First-principles data

r2SCAN+U and HSE06 run on Zn3CoFe8O16 (zinc cobalt iron oxide) (space group P-4m2) finished: strongest infrared line = 319 cm-1, strongest infrared line's intensity = 8194 km/mol, total infrared intensity = 22233 km/mol, highest polar longitudinal frequency = 643 cm-1
r²SCAN run on La3Sc5O12 (lanthanum scandium oxide) (space group Ia-3d) finished: strongest infrared line = 312 cm-1, strongest infrared line's intensity = 7002 km/mol, total infrared intensity = 19352 km/mol, highest polar longitudinal frequency = 701 cm-1
r²SCAN run on Cs2S2O3·H2O (space group C2/m) finished: strongest infrared line = 3507 cm-1, strongest infrared line's intensity = 1948 km/mol, total infrared intensity = 5508 km/mol, highest polar longitudinal frequency = 3535 cm-1
r2SCAN and HSE06 run on BaCu(SeO4)2 (space group P-1) finished: strongest infrared line = 813 cm-1, strongest infrared line's intensity = 1192 km/mol, total infrared intensity = 5181 km/mol, highest polar longitudinal frequency = 928 cm-1
r2SCAN+U and HSE06 run on wurtzite cobalt(II) oxide (space group P63mc) finished: strongest infrared line = 436 cm-1, strongest infrared line's intensity = 680 km/mol, total infrared intensity = 1015 km/mol, highest polar longitudinal frequency = 598 cm-1; vs observed: CoO (rock-salt, Fm-3m): zone-centre LO phonon 520 cm⁻¹ (neutron scattering)
r2SCAN+rVV10 and r2SCAN run on Ba4OCl6 (barium oxychloride) (space group P63mc) finished: strongest infrared line = 339 cm-1, strongest infrared line's intensity = 740 km/mol, total infrared intensity = 2588 km/mol, highest polar longitudinal frequency = 374 cm-1
r2SCAN+U and HSE06 run on ZnV3O8 (space group Iba2) finished: strongest infrared line = 620 cm-1, strongest infrared line's intensity = 2619 km/mol, total infrared intensity = 13560 km/mol, highest polar longitudinal frequency = 1023 cm-1
r²SCAN run on YScO3 (yttrium scandate) (space group R-3) finished: strongest infrared line = 304 cm-1, strongest infrared line's intensity = 1897 km/mol, total infrared intensity = 5156 km/mol, highest polar longitudinal frequency = 676 cm-1
r²SCAN run on Sr8PtSi2O14 (space group C2) finished: strongest infrared line = 892 cm-1, strongest infrared line's intensity = 1539 km/mol, total infrared intensity = 14327 km/mol, highest polar longitudinal frequency = 978 cm-1
r2SCAN+rVV10 and r2SCAN run on RhTe6Br3 (space group R-3c) finished: strongest infrared line = 77 cm-1, strongest infrared line's intensity = 699 km/mol, total infrared intensity = 1796 km/mol, highest polar longitudinal frequency = 207 cm-1
r2SCAN+U and HSE06 run on AlMoO(PO4)2 (space group P4/ncc) finished: strongest infrared line = 976 cm-1, strongest infrared line's intensity = 5045 km/mol, total infrared intensity = 12689 km/mol, highest polar longitudinal frequency = 1242 cm-1
r2SCAN+U and HSE06 run on Rb8Fe2O7 (rubidium iron oxide) (space group P21/c) finished: strongest infrared line = 526 cm-1, strongest infrared line's intensity = 1421 km/mol, total infrared intensity = 6789 km/mol, highest polar longitudinal frequency = 643 cm-1
r²SCAN run on Y2O2(CN2) (yttrium oxycyanamide) (space group P63/mmc) finished: strongest infrared line = 2134 cm-1, strongest infrared line's intensity = 3488 km/mol, total infrared intensity = 7647 km/mol, highest polar longitudinal frequency = 2229 cm-1
r2SCAN+U+rVV10 and HSE06 run on NiCo5O12 (nickel cobalt oxide) (space group P-1) finished: strongest infrared line = 596 cm-1, strongest infrared line's intensity = 4960 km/mol, total infrared intensity = 12942 km/mol, highest polar longitudinal frequency = 730 cm-1
r2SCAN+rVV10 and r2SCAN run on MoS2 (molybdenum disulfide) (space group P63/mmc) finished: strongest infrared line = 385 cm-1, strongest infrared line's intensity = 37.7 km/mol, total infrared intensity = 39.8 km/mol, highest polar longitudinal frequency = 472 cm-1
r²SCAN run on Li2CeN2 (lithium cerium nitride) (space group P-3m1) finished: strongest infrared line = 324 cm-1, strongest infrared line's intensity = 2992 km/mol, total infrared intensity = 6190 km/mol, highest polar longitudinal frequency = 637 cm-1
r²SCAN run on Zn2GeSe4 (space group I-42m) finished: strongest infrared line = 209 cm-1, strongest infrared line's intensity = 429 km/mol, total infrared intensity = 1180 km/mol, highest polar longitudinal frequency = 291 cm-1
r²SCAN run on Bi2TiO5 (bismuth titanium oxide) (space group Pnma) finished: strongest infrared line = 172 cm-1, strongest infrared line's intensity = 1630 km/mol, total infrared intensity = 10044 km/mol, highest polar longitudinal frequency = 844 cm-1
r²SCAN run on KCO2N5 (space group P21/c) finished: strongest infrared line = 1419 cm-1, strongest infrared line's intensity = 366 km/mol, total infrared intensity = 1810 km/mol, highest polar longitudinal frequency = 1563 cm-1
r²SCAN run on Ca2ZnZrS5 (calcium zinc zirconium sulfide) (space group Cmc21) finished: strongest infrared line = 150 cm-1, strongest infrared line's intensity = 1262 km/mol, total infrared intensity = 5184 km/mol, highest polar longitudinal frequency = 366 cm-1